{"compound": "HfZrPtS6", "space_group": "P3m1", "method": "rVV10", "remark": "without LO-TO splitting", "highest Γ-point phonon frequency [cm-1]": 335}
{"compound": "Ti3VC4", "space_group": "I4/mmm", "method": "r2SCAN meta-GGA", "remark": "metallic, and in good metals electrons carry most of the heat", "electronic thermal conductivity from the Wiedemann–Franz law at room temperature [W/mK]": 24, "bulk modulus divided by modulus of rigidity": 1.35, "longitudinal elastic wave velocity (v_l) [km/s]": 10.4, "S-wave velocity V_S [km/s]": 6.32, "Debye velocity [km/s]": 6.98, "Debye characteristic temperature [K]": 971, "minimum lattice thermal conductivity κ_min [W/mK]": 2.8}
{"compound": "Nb5Ni4P4", "space_group": "P-1", "system": "As substituting for P, 1 in 8", "method": "r2SCAN meta-GGA", "unit cell dimension a [Å]": 3.529, "cell length b [Å]": 7.266, "unit cell dimension c [Å]": 7.255, "⟨d_NN⟩ (dopant site, 3-fold coordination) [Å]": 2.295, "ΔV/V (per-atom volumes) [%]": 1.114}
{"compound": "CoIr", "space_group": "Pmmn", "method": "r2SCAN+SOC", "MAE/V [MJ/m³]": 7.32, "magnetocrystalline anisotropy energy [meV per magnetic atom]": 1.2, "anisotropy field [T]": 18, "magnetic hardness parameter": 2.97, "theoretical (BH)_max [kJ/m³]": 207, "μ₀M_spin [T]": 1.02}
{"compound": "AgHf3Pd12", "space_group": "No. 123", "method": "r2SCAN meta-GGA", "5d-projected electron count per Hf site in the occupied bands": 2.7, "centroid of the occupied Hf 5d PDOS (E_F = 0) [eV]": -3.25, "4d-projected electron count per Pd site in the occupied bands": 9.3, "centroid of the occupied Pd 4d PDOS (E_F = 0) [eV]": -2.94, "4d-projected electron count per Ag site in the occupied bands": 9.8, "centroid of the occupied Ag 4d PDOS (E_F = 0) [eV]": -4.11}
{"compound": "Cs2Ag2TiS4", "space_group": "P42/mcm", "method": "r2SCAN meta-GGA", "E_coh [eV atom⁻¹]": 3.81}
{"compound": "BaGaNbO6Sr", "space_group": "No. 216", "system": "1 + 1 superlattice", "method": "r2SCAN meta-GGA", "formation energy per atom [eV atom⁻¹]": -3.00}
{"compound": "Co2Pt4Rh3", "space_group": "No. 12", "method": "r2SCAN meta-GGA", "net magnetization [μ_B/atom]": 0.95}
{"compound": "CuBe3", "space_group": "P63/mmc", "system": "(10-10) surface", "method": "r2SCAN meta-GGA", "work function Φ [eV]": 4.69}
{"compound": "Li2CN2 (100) [I4/mmm] on top of Sr2Sn (001) [Pnma]", "method": "r2SCAN+rVV10 with HSE06 band edges", "valence band step from Sr2Sn to Li2CN2 [eV]": -3.32, "conduction band step from Sr2Sn to Li2CN2 [eV]": 1.07}
{"compound": "TiSe", "space_group": "P63/mmc", "system": "+1% uniaxial strain along [0001]", "method": "DFT-LDA", "lowest zone-center optical phonon frequency (negative if imaginary) [cm-1]": 175.6}
{"compound": "CrNi2Se6", "space_group": "No. 12", "method": "r2SCAN+rVV10", "shear modulus of elasticity [GPa]": 9.2, "Young's modulus of elasticity [GPa]": 25.9, "Poisson's ratio σ": 0.41, "density [g/cm3]": 5.98, "incompressibility K [GPa]": 42.1, "elastic anisotropy index Aᵁ": 26}